Computed values

Q: What does r2SCAN+rVV10 give for KCuTeBr6 (C2)?
A: The conventional cell volume is 591.5 Å³ and the number of formula units Z is 2.

Q: What does DFT-LDA give for olivine-type Tm2ZnS4?
A: The conventional cell volume (Z = 4) is 609.8 Å³.

Q: What does DFT (PBEsol) give for Al3InP4 (P-43m)?
A: The conventional cell volume is 172.5 Å³ and the number of formula units Z is 1.

Q: What does DFT (PBE) give for MgSiN2 (R-3m)?
A: The conventional cell volume (hexagonal axes) is 103.1 Å³, the number of atoms in the cell is 12 and the volume per atom is 8.594 Å³.

Task: estimate the HSE06 hybrid DFT result for LiCuGa2Se2S2 (C2) (remark: doubtful: two programs disagree under PBEsol).
Answer: conventional cell volume (16 atoms) 334.7 Å³ and volume per atom 20.92 Å³

Task: estimate the HSE06 hybrid DFT result for Pb2HfO6 (Pbcn).
Answer: conventional cell volume 471.2 Å³, number of formula units Z 4 and volume per atom 13.09 Å³

Q: What does DFT-LDA give for Ba4Ga4SnSe12 (P-421c)?
A: The conventional cell volume is 1145 Å³, the number of formula units Z is 2 and the volume per atom is 27.26 Å³.

Task: estimate the DFT (PBEsol) result for Pb2Sn2Se2STe (Cm).
Answer: conventional cell volume 443.7 Å³ and number of formula units Z 2

Task: estimate the GFN1-xTB (tight binding) result for rock salt AgBr.
Answer: conventional cell volume (Z = 4) 201.1 Å³

Task: estimate the r2SCAN meta-GGA result for Au2ZnSn (Pmmn).
Answer: conventional cell volume (8 atoms) 161.1 Å³

Task: estimate the MACE-MPA-0 (machine-learned potential) result for RbNaO6 (C2/m) (remark: doubtful: it relaxed to a cell whose proportions differ from the given one's by over 8%).
Answer: conventional cell volume 269.6 Å³ and number of atoms in the cell 16

Q: What does HISS give for Sc4CN (P2/m)?
A: The conventional cell volume (6 atoms) is 100.6 Å³.